Computed values

ordered Na0.8Li0.2I [R-3m, #166] | DFT-PBEsol | cell volume V (hexagonal axes, 30 atoms) 942.4 Å³
BaPdAs2 [Cmcm, #63] | optPBE-vdW | unit cell volume 390.6 Å³ | number of formula units Z 4
KAmMo2O8 [C2/c, #15] | DFT (r2SCAN) | cell volume V 661.0 Å³ | number of atoms in the cell 48
MgCdS2 [Pmc21, #26] | SevenNet-l3i5 (machine-learned potential) | cell volume V 196.8 Å³ | number of formula units Z 2 | volume per atom 24.61 Å³
CaYSe2F [P4/nmm, #129] | r²SCAN+D3(BJ)-ATM | unit cell volume (Z = 2) 224.9 Å³ | volume per atom 22.49 Å³
W3I7 [P21/c] | DFT (r2SCAN) | unit cell volume (40 atoms) 1610 Å³ | volume per atom 40.24 Å³
CoPtSi4 [P4/mmm] | r²SCAN-L | conventional cell volume (Z = 1) 85.63 Å³
Pd2AgAs [Fm-3m, #225] | hybrid DFT (HSE06) | volume of the conventional unit cell 252.7 Å³ | number of formula units Z 4 | volume per atom 15.79 Å³
NbV6Ru5 [Cmmm, #65] | DFT (r2SCAN) | volume of the conventional unit cell (24 atoms) 327.8 Å³
Ta4FeZn [P4/mmm, #123] | hybrid DFT (HSE06) | unit cell volume 96.96 Å³ | number of formula units Z 1
Rb2FeGeO4 [I-4] | r²SCAN+U | unit cell volume (16 atoms) 263.7 Å³
AgBaHoTe3 [Cmcm, #63] | DFT-PBE | unit cell volume (Z = 4) 784.6 Å³ | volume per atom 32.69 Å³
KInOSe [Pmm2, #25] | DFT-PBEsol | cell volume (4 atoms) 101.6 Å³ | volume per atom 25.40 Å³
YScBiTe [R3m, #160] | r²SCAN+rVV10 | conventional cell volume (hexagonal axes, Z = 3) 339.5 Å³ | volume per atom 28.29 Å³
CuSbSF2 [Cmcm, #63] | PET-MAD-S 1.6 (machine-learned potential) | volume of the unit cell (Z = 4) 346.0 Å³
CoAcO3 [Pm-3m, #221] | DFT (r2SCAN) | volume of the conventional unit cell 59.25 Å³ | number of atoms in the cell 5